WC gives Mg2CdTe2Se in Cmc21 a conventional cell volume (Z = 4) of 762.1 Å³.
DFT-PBEsol gives Pb7S5Se2 in R3m a cell volume V (hexagonal axes) of 1185 Å³, a number of formula units Z of 3 and a volume per atom of 28.22 Å³.
MACE-MPA-0 (machine-learned potential) predicts that In2Sc3N5 in R3m has a cell volume (hexagonal axes) of 458.2 Å³ and a number of formula units Z of 3.
vdW-DF2 predicts that Ca2InBi5 in I4/mmm has a volume of the unit cell (Z = 2) of 556.9 Å³.
DFT-r2SCAN predicts that Ta2TiN3 in P63/mmc has a volume of the conventional unit cell of 125.3 Å³ and a number of atoms in the cell of 12.
DFT-r2SCAN gives LaMg2Si2 in P4/mmm a unit cell volume (Z = 1) of 108.6 Å³.
DFT-PBEsol predicts that La3SbAs2 in Immm has a cell volume V of 362.1 Å³, a number of atoms in the cell of 12 and a volume per atom of 30.17 Å³.
rVV10 predicts that NbVS5 in P21/m has a volume of the conventional unit cell of 266.0 Å³ and a number of formula units Z of 2.
DFT-PBE gives Cd3AsP in Cmme a unit cell volume (20 atoms) of 514.7 Å³.
DFT-r2SCAN predicts that Y5Os2O12 in C2/m has a volume of the unit cell (38 atoms) of 497.4 Å³.
r2SCAN+rVV10 gives Mg2GaSbN4 in Pc a unit-cell volume (Z = 2) of 204.8 Å³ and a volume per atom of 12.80 Å³.
DFT-r2SCAN predicts that chalcopyrite ZnSiSb2 has a unit cell volume (16 atoms) of 439.4 Å³ and a volume per atom of 27.46 Å³.
vdW-DF3-opt2 predicts that Cs2Pb2STe2 in C2/m has a cell volume V (Z = 2) of 596.2 Å³ and a volume per atom of 42.59 Å³.
DFT (LDA) predicts that cubic double perovskite ScPb2SbO6 has a unit cell volume (40 atoms) of 514.5 Å³.
vdW-DF2 gives CuNiSb in P4/nmm a cell volume of 107.2 Å³ and a number of atoms in the cell of 6.
DFT-PBEsol predicts that β-HgS in F-43m has a unit cell volume of 204.2 Å³ and a number of atoms in the cell of 8.
r2SCAN+rVV10 gives CaY2Th2Se8 in R-3m a unit cell volume (hexagonal axes) of 1181 Å³ and a number of formula units Z of 3.
DFT-PBE predicts that PtAl4 in Ccce has a cell volume V (20 atoms) of 358.0 Å³.
DFT-PBE gives α-Ti3C2Si a cell volume V of 144.9 Å³ and a number of atoms in the cell of 12.
PET-MAD-S 1.6 (machine-learned potential) predicts that Mg3Al2N4 in C2/c has a cell volume of 390.7 Å³ and a number of formula units Z of 4.
PET-MAD-S 1.6 (machine-learned potential) gives boron carbide (B13C2) a volume of the conventional unit cell (hexagonal axes) of 334.7 Å³, a number of atoms in the cell of 45 and a volume per atom of 7.438 Å³.
TM gives thortveitite-type In2Ge2O7 in C2/m a conventional cell volume of 288.0 Å³ and a number of formula units Z of 2.
DFT-r2SCAN predicts that ZrNbAl6 in P4/mmm has a conventional cell volume (Z = 1) of 132.7 Å³.
PBEsol+D3 predicts that Cs2SrMgBi2 in P-4m2 has a unit cell volume of 249.9 Å³ and a number of formula units Z of 1.